DFT results

DFT-PBEsol predicts that MgCd₃O₄ [Cmmm, no. 65] has a cell volume V of 193.9 Å³ and a number of formula units Z of 2.
PBE+D3(BJ) gives bismuth tribromide [P3̄, no. 147] a conventional cell volume of 903.5 Å³, a number of atoms in the cell of 24 and a volume per atom of 37.64 Å³.
rVV10 gives HfPtS₂Se₂ [P3̄m1, no. 164] a volume of the unit cell (Z = 1) of 137.7 Å³.
MACE-MPA-0 (machine-learned potential) predicts that NbRh₃Co₃Al [Amm2, no. 38] has a conventional cell volume (16 atoms) of 215.0 Å³.
DFT-HSE06 gives VNi₂Si₂ [I4/mmm, no. 139] a volume of the conventional unit cell (Z = 2) of 121.8 Å³.
SCAN+rVV10 predicts that Ba₃Si₂GeO₉ [R3̄m, no. 166] has a volume of the unit cell (hexagonal axes) of 542.6 Å³ and a number of formula units Z of 3.
DFT (LDA) gives In2Ga2As3Sb [Amm2] a unit cell volume of 424.8 Å³ and a number of atoms in the cell of 16.
DFT-r2SCAN gives RuPt6Ag3 [P3m1] a unit cell volume of 155.9 Å³, a number of atoms in the cell of 10 and a volume per atom of 15.59 Å³.
BEEF-vdW predicts that Zr₄Ta₂SiC₄ [C2/m, no. 12] has a cell volume V of 322.6 Å³, a number of atoms in the cell of 22 and a volume per atom of 14.66 Å³.
DFT-r2SCAN predicts that PaIr3B2 [P6/mmm] has a cell volume (6 atoms) of 85.20 Å³.
r2SCAN+D3(BJ)-ATM gives Sc₂S [P6₃mc, no. 186] a unit cell volume (6 atoms) of 122.4 Å³.
DFT-r2SCAN gives CaPd2Si2 [I4/mmm] a cell volume (10 atoms) of 173.6 Å³ and a volume per atom of 17.36 Å³.